Computed values

At the vdW-DF3-opt2 level, the point defect I_S (next to 1 Ca and 3 Mo) in Chevrel phase Mo₆CaS₈ (6.25% I-doped) shows an average DOS within approximately ±0.4 eV of the Fermi level of 0.488 states/eV per atom. At the BEEF-vdW level, trigonal Al₃Ga₃N₄P₂ in P3m1, No. 156 (uniaxial strain ∥ [112̄0]: -1.5%) shows an average DOS within approximately ±0.4 eV of the Fermi level of 0.053 states/eV per atom. According to HSE06, the point defect Sn_Zn in hexagonal ZnCu₆Pd in P6̄m2, No. 187 (site fraction 1/6) has an average DOS within approximately ±0.4 eV of the Fermi level of 0.242 states/eV per atom. According to r²SCAN, trigonal MoNb₂ZrS₈ in P3m1, No. 156 has an average DOS within approximately ±0.4 eV of the Fermi level of 0.291 states/eV per atom, a near-EF spin polarization of -32.25 % and a largest atomic spin magnetic moment of 0.501 μB. At the r²SCAN level, Cd substituting for Mg in Mg2In9Bi in P4/mmm (1 in 4) shows an average DOS within approximately ±0.4 eV of the Fermi level of 0.412 states/eV per atom. At the LDA level, monoclinic V₆Hf₂SiGe₃ in C2, No. 5 shows an average DOS within approximately ±0.4 eV of the Fermi level of 0.933 states/eV per atom. According to PBEsol, AlW2Ti in Imm2 has an average DOS within approximately ±0.4 eV of the Fermi level of 0.700 states/eV per atom and a max. Γ phonon freq. (computed cell) of 342.3 1/cm.